r²SCAN run on Zn4MgLa3 in R-3m finished: energy above hull (E_hull) = 53 meV atom⁻¹, atomization energy per atom = 2.71 eV per atom, DOS at E_F = 0.71 per eV per atom, γ_band = 13.36 mJ/(mol K²), volumetric mass density = 5.94 g/cc
r2SCAN+rVV10 run on Bi2Sn6Pd in P-62m finished: energy above hull (E_hull) = 121 meV atom⁻¹, atomization energy per atom = 3.37 eV per atom, DOS at E_F = 0.41 per eV per atom, γ_band = 8.64 mJ/(mol K²), volumetric mass density = 8.43 g/cc, energy of formation including the spin-orbit interaction = 0.010 eV per atom
r2SCAN+U run on V4KO10 in Cm finished: energy above hull (E_hull) = 7 meV atom⁻¹, DOS at E_F = 0.15 per eV per atom, γ_band = 5.2 mJ/(mol K²), volumetric mass density = 3.28 g/cc
r²SCAN run on Rb2SeO4 in Pnma finished: Cv (T = 50 K) = 63.0 J/(mol K), Cv (T = 100 K) = 93.8 J/(mol K), Cv (T = 200 K) = 122.5 J/(mol K), Cv (T = 298 K) = 139.3 J/(mol K), Cv (T = 600 K) = 161.7 J/(mol K), Cv (T = 1000 K) = 169.4 J/(mol K)
r2SCAN+U run on alpha-MnO2 finished: 50 K vibrational entropy = 0.9 J/(mol K), 100 K vibrational entropy = 5.7 J/(mol K), 200 K vibrational entropy = 21.6 J/(mol K), 298 K vibrational entropy = 38.7 J/(mol K), 600 K vibrational entropy = 81.0 J/(mol K), 1000 K vibrational entropy = 116.7 J/(mol K) [experiment: MnO2 (pyrolusite, P42/mnm): standard entropy = 53.05 J/(mol K) (298 K)]
r²SCAN run on Al3Ga4InBa2 in P-4m2 finished: energy above hull (E_hull) = 23 meV atom⁻¹, atomization energy per atom = 3.29 eV per atom, DOS at E_F = 0.22 per eV per atom, γ_band = 5.1 mJ/(mol K²), volumetric mass density = 5.29 g/cc
r2SCAN+rVV10 run on amorphous SiO2–K2O (87 mol% SiO2, 13 mol% K2O) (remark: a learned potential made the glass) finished: vibrational contribution to the entropy at 300 K = 2.04 k_B per atom, vibrational zero-point energy = 95.4 meV atom⁻¹
r²SCAN run on PdGdSb in P63mc finished: energy above hull (E_hull) = 43 meV atom⁻¹, atomization energy per atom = 4.71 eV per atom, DOS at E_F = 0.10 per eV per atom, γ_band = 0.66 mJ/(mol K²), volumetric mass density = 9.32 g/cc, energy of formation including the spin-orbit interaction = -1.154 eV per atom
PBEsol+DMFT run on Cu5Co in P2/m, cell parameters taken from AlCu5 finished: Sommerfeld constant = 72.48 mJ/(mol K²)
PBEsol+DMFT run on IrRuBaAs2 in I-4m2, (100) surface, film 4.1 angstroms in thickness finished: Sommerfeld constant = 4.825 mJ/(mol K²)
r²SCAN run on SnInCu in P21/m finished: energy above hull (E_hull) = 73 meV atom⁻¹, atomization energy per atom = 3.15 eV per atom, DOS at E_F = 0.28 per eV per atom, γ_band = 2.01 mJ/(mol K²), volumetric mass density = 7.61 g/cc, energy of formation including the spin-orbit interaction = 0.034 eV per atom
r²SCAN run on Ni2In with 6 of 16 Ni atoms replaced by Ag and 2 of 8 In atoms by Al (remark: it fails the test of stability) finished: relative volume of formation = -10.77 %, Δ_fH = -0.0750 eV/atom, energy above the convex hull of competing phases = 0.1648 eV/atom
r²SCAN run on Zn2AuPt in I4/mmm finished: energy above hull (E_hull) = 35 meV atom⁻¹, atomization energy per atom = 3.41 eV per atom, DOS at E_F = 0.33 per eV per atom, γ_band = 3.12 mJ/(mol K²), volumetric mass density = 14.65 g/cc, energy of formation including the spin-orbit interaction = -0.389 eV per atom
r²SCAN run on MnZn4OS4 in Cm finished: Cv (T = 50 K) = 57 J/(mol K), Cv (T = 100 K) = 122 J/(mol K), Cv (T = 200 K) = 195 J/(mol K), Cv (T = 298 K) = 222 J/(mol K), Cv (T = 600 K) = 242 J/(mol K), Cv (T = 1000 K) = 247 J/(mol K)
r²SCAN run on half-Heusler ZnNiSb finished: 50 K vibrational entropy = 10.8 J/(mol K), 100 K vibrational entropy = 37.5 J/(mol K), 200 K vibrational entropy = 79.5 J/(mol K), 298 K vibrational entropy = 107.4 J/(mol K), 600 K vibrational entropy = 158.4 J/(mol K), 1000 K vibrational entropy = 196.5 J/(mol K)
PBEsol+DMFT run on Pt3V, film with its surfaces parallel to the (001) planes, thickness ≈ 9 Å, indexed as {0001} in the underlying hexagonal cell finished: Sommerfeld constant = 13.884 mJ/(mol K²)